Simulation summary

Within PET-OMat-S (machine-learned potential), CuNiBa2As2 [P-6m2] is found to have a volume of the unit cell (6 atoms) of 150.1 Å³.
Zn5Au7Sc [Imm2] was studied in DFT-r2SCAN, where its volume of the unit cell equals 435.5 Å³ and its number of atoms in the cell equals 26.
NbB2 [R-3m] was studied in DFT-r2SCAN, where its volume of the unit cell (hexagonal axes) equals 177.7 Å³ and its number of formula units Z equals 6.
Within DFT-PBEsol, B2 ScPt [Pm-3m] is found to have a volume of the unit cell (2 atoms) of 34.73 Å³.
Ru4TiSi3 [Im-3m] was studied in DFT-r2SCAN, where its volume of the unit cell equals 203.7 Å³, its number of formula units Z equals 2 and its volume per atom equals 12.73 Å³.
ReMoBiNaO8 [I-4] was studied in r²SCAN+U, where its volume of the unit cell equals 321.6 Å³, its number of formula units Z equals 2 and its volume per atom equals 13.40 Å³.
Within DFT-r2SCAN, BaBi2O6 [P-31m] is found to have a volume of the unit cell (9 atoms) of 157.3 Å³.
RbCu2VS4 [Ama2] was studied in optB86b-vdW, where its volume of the unit cell (Z = 4) equals 712.6 Å³.